Formula  Space group  Method  Result
barium gallium fluoride BaGaF5  P21, #4  DFT (r2SCAN)  effective mass of holes in a direction inclined at 7° to [10−1] 8.1 m0; hole effective mass along [010] 16 m0
Sr5Cr3O12F  P63, #173  r2SCAN+U  hole effective mass in the ab plane 32 m0; mh* (∥ c) 41 m0
PaHS2  R3m  r2SCAN+rVV10  hole effective mass in the ab plane 5.8 m0; mh* (∥ c) 0.51 m0
rubidium bismuth neptunium sulfide Rb2Bi2NpS6  C2/m, #12  r2SCAN+rVV10  hole effective mass along [010] 0.89 m0; effective mass of holes in the a direction 1.6 m0; effective mass of holes along c* 22 m0